At the r²SCAN level, Ir-193 Moessbauer spectrometry of Ba2Sr8Ir in C2/m, no. 12 shows an Ir Mössbauer shift δ (w.r.t. Ir metal) of 3.16 mm/s.
According to r²SCAN, Ir-193 Moessbauer spectrometry of MgRh2IrB in P4/mmm, no. 123 has an Ir Mössbauer shift δ (w.r.t. Ir metal) of -0.25 mm/s.
According to r²SCAN, Ir-193 Moessbauer spectrometry of V5IrPt4 in P4/mmm, no. 123 has an Ir Mössbauer shift δ (w.r.t. Ir metal) of 1.42 mm/s.
According to r²SCAN, Ir-193 Moessbauer spectrometry of Sc2IrPdGa4 in Amm2, no. 38 has an Ir Mössbauer shift δ (w.r.t. Ir metal) of 0.34 mm/s.
At the r²SCAN level, the 193Ir Mössbauer spectrum of U2Ir2In in P4/mbm shows an Ir Mössbauer shift δ (w.r.t. Ir metal) of 2.52 mm/s.
At the r²SCAN level, Ir-193 Moessbauer spectrometry of ScIrAs in P-62m, no. 189 shows an Ir Mössbauer shift δ (w.r.t. Ir metal) of -0.63 mm/s.
At the r²SCAN level, the 193Ir Mössbauer spectrum of NiRh6Ir in C2/m shows an Ir Mössbauer shift δ (w.r.t. Ir metal) of 0.79 mm/s.
At the r²SCAN level, Ir-193 Moessbauer spectrometry of TiRuIrPt in Pmmm, no. 47 shows an Ir Mössbauer shift δ (w.r.t. Ir metal) of 0.84 mm/s.
According to r²SCAN, the 193Ir Mössbauer spectrum of Ba3IrO6 in Fm-3m has an Ir Mössbauer shift δ (w.r.t. Ir metal) of 1.22 mm/s.
According to r²SCAN+rVV10, Ir-193 Moessbauer spectrometry of Rb2IrCl4F2 in C2/m, no. 12 has an Ir Mössbauer shift δ (w.r.t. Ir metal) of -1.08 mm/s.
At the r²SCAN level, Ir-193 Moessbauer spectrometry of TiRhIr in P63/mmc, no. 194 shows an Ir Mössbauer shift δ (w.r.t. Ir metal) of 0.61 mm/s.